Simulation summary

AgPO<sub>3</sub>(001) (P2<sub>1</sub>/c, monoclinic), terminated by Ag over O, from the bulk band edges
functional: DFT (r2SCAN)
surface electron affinity: 4.52 eV

C24H18CuN2O8 (P-1), (101) surface, ending in NH (out of C5O2NH4) over C (out of C3OH), H (out of OH2) and C, from the bulk band edges
functional: r2SCAN+rVV10
surface electron affinity: 4.00 eV

ordered Hg<sub>0.5</sub>Cd<sub>0.5</sub>S(01-18) (R3m, rhombohedral), terminated by HgS (out of HgCdS<sub>2</sub>) over HgCdS<sub>2</sub>, from the bulk band edges
functional: hybrid DFT (HSE06)
surface electron affinity: 5.35 eV

Mg4Te3Se (P-4m2), (001) surface, ending in half a plane of Mg over Te, Mg and Se, from the bulk band edges
functional: hybrid DFT (HSE06)
surface electron affinity: 4.27 eV

AgCuGa<sub>2</sub>O<sub>4</sub>(11-20) (P-6m2, hexagonal), terminated by AgCuGa<sub>2</sub>O<sub>4</sub> over AgCuGa<sub>2</sub>O<sub>4</sub>, from the bulk band edges
functional: hybrid DFT (HSE06)
surface electron affinity: 3.65 eV

Zr2N2Se (P63/mmc), (10-11) surface, 12.2 Å film
functional: hybrid DFT (HSE06)
surface electron affinity: 4.23 eV

CdInPSe, (11-20) surface slab, thickness: approx. 8 Å, indexing: ordered cell
functional: WC
electron affinity: 4.10 eV

pavonite (AgBi<sub>3</sub>S<sub>5</sub>), (11-1) facet, terminated by S over BiS, from the bulk band edges
functional: hybrid DFT (HSE06)
surface electron affinity: 4.11 eV

P<sub>2</sub>O<sub>5</sub>(010) (Fdd2, orthorhombic), terminated by O over P, from the bulk band edges
functional: hybrid DFT (HSE06)
surface electron affinity: 5.13 eV

BaMnB<sub>2</sub>O<sub>5</sub>(001) (P2<sub>1</sub>/c, monoclinic), terminated by Mn over O, from the bulk band edges
functional: r2SCAN+U
surface electron affinity: 1.43 eV

AlN(210) (Fm-3m, cubic), terminated by AlN over AlN, from the bulk band edges
functional: DFT (r2SCAN)
surface electron affinity: -0.31 eV
measured: AlN (wurtzite, P63mc): surface electron affinity = 1.9 eV (298 K)

HfNAt, freestanding sheet
functional: SOGGA
electron affinity: 3.92 eV

BaTi<sub>6</sub>O<sub>13</sub>(001) (P-1, triclinic), terminated by 2 O over Ti, from the bulk band edges
functional: DFT (r2SCAN)
surface electron affinity: 4.34 eV

Ca<sub>2</sub>CdAsBi(110) (Cmc2<sub>1</sub>, orthorhombic), t<sub>film</sub> = 8.6 Å
functional: hybrid DFT (HSE06)
surface electron affinity: 2.53 eV

SrAgTeF(100) (P4/nmm, tetragonal), terminated by SrAgTeF over SrAgTeF, from the bulk band edges
functional: DFT (r2SCAN)
surface electron affinity: 2.21 eV

C8H10K4O13 (C2), (001) surface, ending in H over KO2, from the bulk band edges
functional: r2SCAN+rVV10
surface electron affinity: 0.98 eV

InAs (P42/mnm), (001) surface, 4.3 Å film
functional: DFT (r2SCAN)
surface electron affinity: 3.65 eV
measured: InAs (phase not stated): surface electron affinity = 4.9 eV (vacuum-cleaved surface)

Mg<sub>5</sub>CrS<sub>6</sub>(111) (C2/m, monoclinic), terminated by Mg<sub>2</sub>S<sub>2</sub> over MgCrS<sub>2</sub>, from the bulk band edges
functional: DFT (r2SCAN)
surface electron affinity: 3.18 eV

cubic BN(110), terminated by BN over BN, from the bulk band edges
functional: hybrid DFT (HSE06)
surface electron affinity: 2.03 eV
measured: BN (cubic, F-43m): surface electron affinity = -0.3 eV

Ba2MgAs2 (Cmc21), (130) surface, ending in Ba over Mg, from the bulk band edges
functional: r2SCAN+rVV10
surface electron affinity: 1.90 eV

Y2Si9B36C (Cm), (20-1) surface, ending in half a plane of Y over Si3B3C, from the bulk band edges
functional: DFT (r2SCAN)
surface electron affinity: 3.51 eV

Zn<sub>3</sub>TeS<sub>2</sub>(33-1) (Cc, monoclinic), terminated by Zn<sub>2</sub>TeS<sub>2</sub> over Zn, from the bulk band edges
functional: hybrid DFT (HSE06)
surface electron affinity: 3.52 eV

CaP<sub>4</sub>(010) (P2<sub>1</sub>/c, monoclinic), t<sub>film</sub> = 10.3 Å
functional: DFT (PBEsol)
surface electron affinity: 3.68 eV

LiLa2IrO6 (P21/c), (011) surface, ending in half a plane of Li over O, from the bulk band edges
functional: DFT (r2SCAN)
surface electron affinity: 3.47 eV